1. orthorhombic Li2GeTe3 (Imm2, orthorhombic): DFT (PBEsol) enthalpy of formation -0.5 eV atom⁻¹